Computed values

Q: What does r2SCAN with hybrid band edges give for amorphous Tb$_{0.7}$P$_{0.3}$O$_{1.1}$N$_{0.47}$/GaN (remark: a learned potential made the glass; this method failed a lab check: barrier for electrons; 4f levels left out)?
A: The electron barrier height is 2.038 eV.

Q: What does r2SCAN with HSE06 band edges give for a LaGe contact on diamond (110) (remark: this method failed its lab check)?
A: The φ$_{Bn}$ is 4.00 eV and the φ$_{Bp}$ is 1.29 eV.

Task: estimate the r2SCAN with HSE06 band edges result for CoZn13 on 3C-SiC(110) (remark: this method failed its lab check).
Answer: φ$_{Bn}$ 0.67 eV and φ$_{Bp}$ 1.55 eV

Q: What does r2SCAN with HSE06 band edges give for a Hf$_{2}$Si contact on Si (100), with segregated Ag (remark: this method failed its lab check)?
A: The φ$_{Bn}$ is 0.41 eV and the φ$_{Bp}$ is 0.70 eV.

Task: estimate the r2SCAN+rVV10 with HSE06 band edges result for R$\bar{3}$m SnSb$_{2}$Te$_{4}$ (0001) contacted by Pm$\bar{3}$m NbRh$_{3}$ (110) (remark: this method failed a lab check: a barrier's change between two metals on one substrate).
Answer: φ$_{Bn}$ -0.0105 eV and φ$_{Bp}$ 0.229 eV

Q: What does r2SCAN with HSE06 band edges give for a Nb contact on ZnTe (110) (remark: this method failed a lab check: a barrier's change between two contacts on one III–V crystal; this method failed a lab check: a barrier's change between two nitrides or other such compounds on Si or Ge)?
A: The φ$_{Bn}$ is 0.93 eV and the φ$_{Bp}$ is 1.03 eV.

Task: estimate the r2SCAN+rVV10 with HSE06 band edges result for BaO-terminated BaZrO$_{3}$ (001) (cubic perovskite type) with a TiAl (101) overlayer.
Answer: φ$_{Bn}$ 1.26 eV

Task: estimate the r2SCAN+rVV10 with HSE06 band edges result for P6/mmm ThNi2(10-11) on R-3 CaSnF6(01-12) (remark: this method failed a lab check: a barrier's change between two metals on one substrate).
Answer: φ$_{Bn}$ 0.63 eV and φ$_{Bp}$ 7.34 eV

Q: What does r2SCAN+rVV10 with HSE06 band edges give for P63/mmc Ti2AlN(0001) on P6322 SrTa4O11(11-20) (remark: this method failed a lab check: a barrier's change between two metals on one substrate)?
A: The φ$_{Bn}$ is 0.64 eV and the φ$_{Bp}$ is 4.27 eV.

Task: estimate the r2SCAN+rVV10 with HSE06 band edges result for Fd$\bar{3}$m C (100) contacted by P6$_{3}$/mmc Ti (0001), lattice match 3 (remark: this method failed a lab check: a barrier's change between two metals on one substrate).
Answer: φ$_{Bn}$ 3.71 eV and φ$_{Bp}$ 1.59 eV

Task: estimate the r2SCAN with HSE06 band edges result for PtPb4 on BeTe(110) (remark: this method failed its lab check).
Answer: φ$_{Bn}$ 1.63 eV and φ$_{Bp}$ 0.78 eV

Task: estimate the r2SCAN+rVV10 with HSE06 band edges result for R3m RbIO$_{3}$ (11$\bar{2}$0) contacted by P$\bar{6}$2m Pd$_{2}$Ge (11$\bar{2}$1) (remark: this method failed a lab check: a barrier's change between two metals on one substrate).
Answer: φ$_{Bn}$ 0.72 eV and φ$_{Bp}$ 2.87 eV